Simulation summary

| Crystal | Symmetry | Case | Method | Result |
|---|---|---|---|---|
| Ca3BiO3Cl3 | Pnma | at 300 K | r²SCAN | phonon frequency below which 50% of the heat is carried for a grain size of 100 nm 61 1/cm; phonon frequency below which 90% of the heat is carried for a grain size of 100 nm 382 1/cm |
| monoclinic K₂Cu₂NpSe₄ (potassium copper neptunium selenide) | C2/m | - | r²SCAN+rVV10 | E above hull 0.0 meV atom⁻¹; E_coh per atom 4.07 eV/atom; density ρ 5.73 g/cm3 |